Na₅AcO₄ [C2/m, #12] by r2SCAN + spin-orbit coupling -> VB spin splitting 0.00 meV, coefficient α of the SOC-induced valence-band spin splitting 0.00 eV Å, conduction-electron spin splitting 0.00 meV, spin-splitting coefficient αCB 0.00 eV Å
TeS7Cl2 [Pnma] by r2SCAN + spin-orbit coupling -> VB spin splitting 0.00 meV, coefficient α of the SOC-induced valence-band spin splitting 0.00 eV Å, conduction-electron spin splitting 0.00 meV, spin-splitting coefficient αCB 0.00 eV Å
LuTaO₄ [I4₁/a, #88] by r2SCAN + spin-orbit coupling -> VB spin splitting 0.00 meV, coefficient α of the SOC-induced valence-band spin splitting 0.00 eV Å, conduction-electron spin splitting 0.00 meV, spin-splitting coefficient αCB 0.00 eV Å
Au2InAlTe4 [I-4] by r2SCAN + spin-orbit coupling -> VB spin splitting 1 meV, coefficient α of the SOC-induced valence-band spin splitting 0.25 eV Å, conduction-electron spin splitting 7 meV, spin-splitting coefficient αCB 1.1 eV Å